Computed values

Within r2SCAN+rVV10, F3Sb (space group Pnma) is found to have a vibrational entropy (50 K) of 18.0 J/(mol K), a vibrational entropy (100 K) of 44.4 J/(mol K), a vibrational entropy (200 K) of 88.4 J/(mol K), a vibrational entropy (298 K) of 120.8 J/(mol K), a vibrational entropy (600 K) of 185.2 J/(mol K) and a vibrational entropy (1000 K) of 235.2 J/(mol K). Measurements on F3Sb (Ama2) find a standard entropy of 30.4 cal/(mol K) (298 K).
Within r2SCAN+rVV10, LiHSO4 (space group P21/c) is found to have a vibrational entropy (50 K) of 11.9 J/(mol K), a vibrational entropy (100 K) of 33.6 J/(mol K), a vibrational entropy (200 K) of 74.2 J/(mol K), a vibrational entropy (298 K) of 109.2 J/(mol K), a vibrational entropy (600 K) of 192.5 J/(mol K) and a vibrational entropy (1000 K) of 268.1 J/(mol K). In experiments on LiHSO4 (P21/c), the standard entropy is 109 J/(mol K).